DFT results

At the r2SCAN+rVV10 level, KTaBr6 (F-43m) shows an electron effective mass of 1.40 m_e.
At the r2SCAN level, Zn3Ga2Cr12Se24 (I-4m2) shows a volume of 21.3 Å³/atom.
At the PET-MAD-S 1.6 (machine-learned potential) level, Rh2Ni2Mg3In (Fmmm) (+1.5% biaxial strain in the (100) plane) shows an energy relative to the unstrained cell of 3.433 meV/atom and a mean in-plane stress, positive in tension of 2.479 GPa.
According to r2SCAN+rVV10 with HSE06 band edges, F on S's site in Sr5SeS4 (C2/m) (site 4i at 0.2 0 0.3) (remark: further charges may be stable) has a transition level above valence band (+1/0) of 3.24 eV and a transition level below conduction band (+1/0) of 0.05 eV.
According to r2SCAN, Sr5Ga3 intermetallic (I4/mcm, No. 140) has an elastic constant (C11) of 35.4 GPa, an elastic constant (C12) of 26.5 GPa, an elastic constant (C13) of 16.3 GPa, an elastic constant (C33) of 41.2 GPa, an elastic constant (C44) of 17.1 GPa and an elastic constant (C66) of 21.7 GPa.
At the r2SCAN level, HfNH (F-43m, No. 216) shows a highest phonon frequency of 1281 cm-1, a highest longitudinal phonon frequency at gamma of 1281 cm-1, a mean phonon frequency of 617 cm-1, a Debye temperature of the mean phonon frequency of 1183 K, a widest phonon gap of 480 cm-1 and a zero point energy of 114.7 meV/atom.
At the r2SCAN+rVV10 with HSE06 band edges level, Co_{Al} in strontium terbium aluminum selenide (Sr2TbAlSe5) (Cmc21, No. 36) shows a zero phonon line (electron capture at charge 0) of 1.71 eV, a relaxation energy (electron capture at charge 0) of 0.36 eV, a mean phonon energy (electron capture at charge 0) of 23 meV, a lower bound on the Huang Rhys factor (electron capture at charge 0) of 15.9, a classical barrier to nonradiative capture (electron capture at charge 0) of 1.24 eV and an emission peak if radiative (electron capture at charge 0) of 1.34 eV.
According to r2SCAN+rVV10, KNa2Sn2Cl7 (Imm2) has a distance to the next valence band of 0.30 eV.
According to r2SCAN+U and HSE06, calcium molybdenum oxide (Ca2MoO4) (Pbca, No. 61) has a static dielectric constant of 15.4.
At the HSE06 level, In2Ga3AlAs6 (C222) (+1.5% biaxial strain in the (001) plane) shows a lattice constant a of 5.895 Å, a lattice constant b of 17.69 Å, a lattice constant c of 5.747 Å, a density of 5.072 g/cm³, a mean distance to the nearest neighbour of 2.506 Å and a shortest distance from Al to its first shell of neighbours of 2.477 Å.
According to r2SCAN, tin phosphide (SnP4) (P21/c, No. 14) (remark: metallic, and in good metals electrons carry most of the heat) has a bulk over shear modulus of 2.05, a longitudinal sound speed of 4.13 km/s, a transverse sound speed of 2.24 km/s, a mean sound speed of 2.50 km/s, a Debye temperature of 265 K and a minimum lattice thermal conductivity of 0.60 W/(m K).
According to r2SCAN, calcium magnesium rhodium germanide (Ca2MgRh4Ge3) (P-4m2, No. 115) has a width of hyperbolic range of 0.00 eV and a mean interband ε2 from 800 to 2500 nm of 39.
At the r2SCAN level, the (10-11) face of Zr2Co3Ir intermetallic (R-3m, No. 166) (terminated by half a plane of Zr over Co) shows a work function of 3.99 eV.
According to HSE06, sodium magnesium iridium oxide (Na3MgIr2O6) (C2/m, No. 12) has a sizes of the largest moments within atomic spheres (Ir) of 0.30 μB.
At the r2SCAN+rVV10 and r2SCAN level, HgZn2Se3 (Cc) shows an elastic constant (C44) of 19.6 GPa, an elastic constant (C55) of 19.3 GPa, an elastic constant (C66) of 26.2 GPa, an elastic constant (C15) of 9.1 GPa, an elastic constant (C25) of -8.5 GPa and an elastic constant (C35) of 0.4 GPa.
At the r2SCAN+rVV10 level, the rutile RuO2(110)/X1-La2SiO5(010) interface shows a shortest distance across of 1.96 Å and an interface dipole of 0.80 eV.
At the r2SCAN+rVV10 level, cesium silver technetium chloride (CsAg2TcCl8) (P-1, No. 2) shows an energy above hull of 53 meV/atom, a cohesive energy of 3.13 eV/atom and a density of 3.76 g/cm³.
According to r2SCAN, NiPdGa (Pnma) has a resistivity times mean free path along worst axis of 23.3 ×10⁻¹⁶ Ω m².
At the r2SCAN level, AlCs3Ge2O7 (C2/c, No. 15) shows a vibrational free energy (50 K) of 61 meV/atom, a vibrational free energy (100 K) of 57 meV/atom, a vibrational free energy (200 K) of 40 meV/atom, a vibrational free energy (298 K) of 16 meV/atom, a vibrational free energy (600 K) of -96 meV/atom and a vibrational free energy (1000 K) of -300 meV/atom.
At the PBEsol+DMFT at 600 K with a fixed double counting level, C15 HfCo2 (Fd-3m) shows a magnetic ions' share of the states at the poorer edge of the gap by DMFT, taken as 0 if there is no gap or a wide band sets it of 0.00 % and a mean lasting moment of the Co atoms by DMFT of 0.29 μB.
At the r2SCAN-L level, hafnium ruthenium tin germanide (Hf4Ru8SnGe3) (Pm-3m, No. 221) shows a formation energy of -0.62 eV/atom.
According to r2SCAN+U, potassium molybdenum fluoride (K3MoF7) (Cm, No. 8) has a mean Bader charge (K) of 0.90 e, a mean Bader charge (Mo) of 2.61 e and a mean Bader charge (F) of -0.76 e.
According to r2SCAN+rVV10, Np-237 Moessbauer spectrometry of rubidium neptunium plutonium selenide (Rb2NpPuSe4) (P2/m, No. 10) has an isomer shift against NpAl2 (Np) of 23 mm/s.
According to MACE-MPA-0 (machine-learned potential), CdGeN2 (R-3m, No. 166) (remark: without LO-TO splitting) has a highest zone-center phonon of 782 cm-1.
According to r2SCAN, Sc2TiZn3 intermetallic (P4/mmm, No. 123) has a mean spins with what they induce (Ti) of 1.23 μB.
According to r2SCAN+rVV10, the cubic BAs(110)/layered antiperovskite Na4OI2(001) interface has a work of separation of 0.194 J/m², a shortest distance across of 3.78 Å and an interface dipole of 0.248 eV.
According to r2SCAN+rVV10, La3YBi5 intermetallic (P63/mcm, No. 193) has a wavelength (dip in reflectance) of 450 nm and a reflectance (dip in reflectance) of 46 %.
At the r2SCAN level, Rb2Tl2PdO6 (C2/m) shows a rms displacement along one axis at 0 K (Rb) of 0.050 Å, a rms displacement along one axis at 0 K (Tl) of 0.032 Å, a rms displacement along one axis at 0 K (Pd) of 0.031 Å and a rms displacement along one axis at 0 K (O) of 0.057 Å.
At the B3LYP level, Si3GeSn2 (I-4m2, No. 119) (ε_biax = +3% in the (001) plane, all other strains zero) shows a computed band gap of 0.71 eV.
At the PBEsol level, CoAuCu (P3m1) (+1% biaxial strain in the (11-20) plane) shows a magnetic moment of 0.56 μB/atom.
According to r2SCAN+rVV10, Gd4SiCl6 (Pbam) has a formation energy of -2.15 eV/atom.
At the r2SCAN level, Sc4NiPt2Zn intermetallic (R-3m, No. 166) shows an electrons per atom (filled shells, Sc 3d) of 1.9, a band centre from the Fermi level (filled shells, Sc 3d) of -2.50 eV, an electrons per atom (filled shells, Ni 3d) of 8.9, a band centre from the Fermi level (filled shells, Ni 3d) of -1.88 eV, an electrons per atom (filled shells, Pt 5d) of 9.0 and a band centre from the Fermi level (filled shells, Pt 5d) of -4.00 eV.